LaCoN3 (space group No. 2)
functional: HSE
computed VBM–CBM gap: 1.65 eV

TlCdFBr2 (space group No. 11), biaxial ε∥ = +0.5%, (001) plane
functional: HSE
computed VBM–CBM gap: 4.20 eV

CaGeO3 perovskite (space group Pnma)
functional: HSE
computed VBM–CBM gap: 3.85 eV

LaScPtSi2 (space group No. 119)
functional: HSE
computed VBM–CBM gap: 0.00 eV